DFT results

crystal & space group & functional & result \\
\hline
LiTl$_2$AgTe$_2$ & Ibam & r²SCAN+rVV10 & occupation n_6s per Tl atom 1.9; occupied Tl 6s band centre relative to the VBM -5.02 eV; occupation n_6p per Tl atom 1.1; occupation n_4d per Ag atom 9.9; occupied Ag 4d band centre relative to the VBM -4.04 eV; occupation n_5s per Te atom 1.8 \\
Nd2SiO4Se & Pbcm & r²SCAN & occupation n_5d per Nd atom 1.3; occupied Nd 5d band centre relative to the VBM -4.31 eV; occupation n_3p per Si atom 0.9; occupied Si 3p band centre relative to the VBM -6.37 eV; occupation n_2p per O atom 5.0; occupied O 2p band centre relative to the VBM -4.76 eV \\
MgIr$_4$Zn$_2$Ge & P4/mmm & r²SCAN & occupation n_4p per Ge atom 3.0; mean energy of the filled germanium 4p states measured from the Fermi level -5.18 eV \\
(NH$_4$)$_2$PO$_3$F & Pna2$_1$ & r²SCAN+rVV10 & occupation n_2p per N atom 4.3; occupied N 2p band centre relative to the VBM -6.60 eV; occupation n_1s per H atom 0.5; occupied H 1s band centre relative to the VBM -6.85 eV; occupation n_3p per P atom 1.1; occupied P 3p band centre relative to the VBM -4.46 eV \\
Ba$_2$LaTaO$_6$ & R$\bar{3}$ & r²SCAN & occupation n_5d per Ta atom 2.4; occupied Ta 5d band centre relative to the VBM -2.94 eV; occupation n_2p per O atom 5.0; occupied O 2p band centre relative to the VBM -1.48 eV \\
Sr$_3$Si$_5$ & Cmcm & r²SCAN & occupation n_3p per Si atom 3.2; mean energy of the filled silicon 3p states measured from the Fermi level -3.14 eV \\
K$_3$Na$_2$TlF$_9$ & P$\bar{3}$m1 & r²SCAN & occupation n_2p per F atom 5.7; mean energy of the filled fluorine 2p states measured from the Fermi level -1.11 eV \\
CsHgInF$_6$ & Imma & r²SCAN & occupation n_5p per In atom 0.5; occupied In 5p band centre relative to the VBM -3.71 eV; occupation n_2p per F atom 5.6; occupied F 2p band centre relative to the VBM -2.56 eV \\
Ta5Mn4P4 & I4/m & r²SCAN & occupation n_5d per Ta atom 4.2; mean energy of the filled tantalum 5d states measured from the Fermi level -3.39 eV; occupation n_3d per Mn atom 5.9; mean energy of the filled manganese 3d states measured from the Fermi level -2.55 eV; occupation n_3p per P atom 3.6; mean energy of the filled phosphorus 3p states measured from the Fermi level -5.89 eV \\
BaAu$_3$GaAl & Cmcm & r²SCAN & occupation n_4p per Ga atom 2.6; mean energy of the filled gallium 4p states measured from the Fermi level -3.25 eV; occupation n_3p per Al atom 2.5; mean energy of the filled aluminum 3p states measured from the Fermi level -3.33 eV \\
Zr4CuGe & P4/mcc & r²SCAN & occupation n_4p per Ge atom 3.0; mean energy of the filled germanium 4p states measured from the Fermi level -2.88 eV \\
Sc$_8$As$_3$PS$_3$ & R$\bar{3}$m & r²SCAN & occupation n_3d per Sc atom 1.9; mean energy of the filled scandium 3d states measured from the Fermi level -2.94 eV; occupation n_4s per As atom 1.6; mean energy of the filled arsenic 4s states measured from the Fermi level -11.51 eV; occupation n_4p per As atom 4.1; mean energy of the filled arsenic 4p states measured from the Fermi level -3.33 eV \\
Rb$_2$NiCo$_2$S$_4$ & Fmmm & r²SCAN & occupation n_4p per Rb atom 6.0; occupied Rb 4p band centre relative to the VBM -11.87 eV; occupation n_3d per Ni atom 8.7; occupied Ni 3d band centre relative to the VBM -1.92 eV; occupation n_3d per Co atom 7.7; occupied Co 3d band centre relative to the VBM -1.92 eV \\
beta-WB & Cmcm & r²SCAN & occupation n_5d per W atom 4.9; mean energy of the filled tungsten 5d states measured from the Fermi level -4.35 eV; occupation n_2p per B atom 2.5; mean energy of the filled boron 2p states measured from the Fermi level -6.23 eV \\
SrPdZn$_2$Ga & Imm2 & r²SCAN & occupation n_4p per Ga atom 3.0; mean energy of the filled gallium 4p states measured from the Fermi level -2.32 eV \\
ZrTa$_2$Ga$_2$ & P4/mbm & r²SCAN & occupation n_4d per Zr atom 3.0; mean energy of the filled zirconium 4d states measured from the Fermi level -1.59 eV; occupation n_5d per Ta atom 4.1; mean energy of the filled tantalum 5d states measured from the Fermi level -1.77 eV; occupation n_4s per Ga atom 1.0; mean energy of the filled gallium 4s states measured from the Fermi level -7.10 eV \\
Mg14ZrSn & Amm2 & r²SCAN & occupation n_4d per Zr atom 3.8; mean energy of the filled zirconium 4d states measured from the Fermi level -1.35 eV; occupation n_5s per Sn atom 1.7; mean energy of the filled tin 5s states measured from the Fermi level -7.76 eV; occupation n_5p per Sn atom 3.9; mean energy of the filled tin 5p states measured from the Fermi level -3.01 eV \\
InGa$_5$I$_6$ & C2/m & r²SCAN+rVV10 & occupation n_5p per I atom 5.1; occupied I 5p band centre relative to the VBM -2.97 eV \\
KTaI$_6$ & F$\bar{4}$3m & r²SCAN+rVV10 & occupation n_3p per K atom 6.0; occupied K 3p band centre relative to the VBM -13.79 eV; occupation n_5d per Ta atom 3.6; occupation n_5p per I atom 5.3; occupied I 5p band centre relative to the VBM -1.85 eV \\
CaNiAgGe & P4/nmm & r²SCAN & occupation n_3d per Ni atom 8.9; mean energy of the filled nickel 3d states measured from the Fermi level -2.23 eV; occupation n_4d per Ag atom 9.9; mean energy of the filled silver 4d states measured from the Fermi level -4.87 eV; occupation n_4s per Ge atom 1.6; mean energy of the filled germanium 4s states measured from the Fermi level -8.96 eV \\
La2PdPt3Zn4 & P-4m2 & r²SCAN & occupation n_5d per La atom 2.2; mean energy of the filled lanthanum 5d states measured from the Fermi level -2.90 eV; occupation n_4f per La atom 0.2; mean energy of the filled lanthanum 4f states measured from the Fermi level -2.24 eV; occupation n_4d per Pd atom 9.4; mean energy of the filled palladium 4d states measured from the Fermi level -3.23 eV \\
Bi$_6$Zn$_3$Fe$_4$O$_{24}$ & P$\bar{1}$ & r²SCAN+U & occupation n_6s per Bi atom 1.0; occupied Bi 6s band centre relative to the VBM -9.29 eV; occupation n_6p per Bi atom 1.1; occupied Bi 6p band centre relative to the VBM -4.35 eV; occupation n_3d per Zn atom 9.9; occupied Zn 3d band centre relative to the VBM -4.70 eV \\
La$_2$Pd$_4$Sn$_3$Ge & P$\bar{4}$m2 & r²SCAN & occupation n_5d per La atom 2.1; mean energy of the filled lanthanum 5d states measured from the Fermi level -2.21 eV; occupation n_4f per La atom 0.2; mean energy of the filled lanthanum 4f states measured from the Fermi level -1.71 eV; occupation n_4d per Pd atom 9.3; mean energy of the filled palladium 4d states measured from the Fermi level -3.38 eV \\
Ba$_3$Mg$_7$Ga$_4$ & C2/m & r²SCAN & occupation n_5p per Ba atom 6.0; mean energy of the filled barium 5p states measured from the Fermi level -13.61 eV; occupation n_4s per Ga atom 1.7; mean energy of the filled gallium 4s states measured from the Fermi level -5.88 eV; occupation n_4p per Ga atom 3.6; mean energy of the filled gallium 4p states measured from the Fermi level -1.44 eV \\
MgHf$_2$P$_3$ & P$\bar{3}$m1 & r²SCAN & occupation n_5d per Hf atom 3.0; occupation n_3p per P atom 4.1; mean energy of the filled phosphorus 3p states measured from the Fermi level -3.52 eV \\
GdFe$_2$GeP & I4mm & r²SCAN & occupation n_5d per Gd atom 2.3; mean energy of the filled gadolinium 5d states measured from the Fermi level -3.18 eV; occupation n_4f per Gd atom 7.1; mean energy of the filled gadolinium 4f states measured from the Fermi level -5.34 eV; occupation n_3d per Fe atom 6.8; mean energy of the filled iron 3d states measured from the Fermi level -2.58 eV \\
C8H8Br2Pt & P21/c & r²SCAN+rVV10 & occupation n_5d per Pt atom 8.4; occupied Pt 5d band centre relative to the VBM -2.69 eV; occupation n_2p per C atom 3.1; occupation n_1s per H atom 0.7; occupied H 1s band centre relative to the VBM -5.86 eV; occupation n_4p per Br atom 5.4 \\
Nb$_2$Mn$_3$Ni & P6$_3$/mmc & r²SCAN & occupation n_4d per Nb atom 4.4; mean energy of the filled niobium 4d states measured from the Fermi level -2.15 eV; occupation n_3d per Mn atom 5.7; mean energy of the filled manganese 3d states measured from the Fermi level -2.75 eV; occupation n_3d per Ni atom 8.7; mean energy of the filled nickel 3d states measured from the Fermi level -2.62 eV \\
Co3Al2Si3 & P-1 & r²SCAN & occupation n_3d per Co atom 8.1; mean energy of the filled cobalt 3d states measured from the Fermi level -2.68 eV; occupation n_3p per Al atom 2.2; mean energy of the filled aluminum 3p states measured from the Fermi level -5.41 eV; occupation n_3p per Si atom 2.9; mean energy of the filled silicon 3p states measured from the Fermi level -5.28 eV \\
InAlN$_2$ & I$\bar{4}$2d & r²SCAN & occupation n_5s per In atom 0.8; occupied In 5s band centre relative to the VBM -5.30 eV; occupation n_5p per In atom 1.0; occupied In 5p band centre relative to the VBM -2.61 eV; occupation n_3p per Al atom 0.9; occupied Al 3p band centre relative to the VBM -3.13 eV \\
Li2AgUBr8 & P-1 & r²SCAN+U & occupation n_4d per Ag atom 9.9; occupied Ag 4d band centre relative to the VBM -1.97 eV; occupation n_6d per U atom 2.5; occupation n_5f per U atom 2.7; occupied U 5f band centre relative to the VBM -1.73 eV; occupation n_4p per Br atom 5.3 \\
Rb$_2$AgCl$_2$F$_2$ & I4/mmm & r²SCAN & occupation n_4p per Rb atom 6.0; mean energy of the filled rubidium 4p states measured from the Fermi level -9.05 eV; occupation n_4d per Ag atom 9.4; mean energy of the filled silver 4d states measured from the Fermi level -2.94 eV; occupation n_3p per Cl atom 5.6; mean energy of the filled chlorine 3p states measured from the Fermi level -1.91 eV \\